Calculated properties

## La4B3C4 (P2/m)
DFT (r2SCAN) results
elastic constant (C11): 165 GPa
elastic constant (C12): 69.2 GPa
elastic constant (C13): 52.5 GPa
elastic constant (C22): 169 GPa
elastic constant (C23): 31.0 GPa
elastic constant (C33): 208 GPa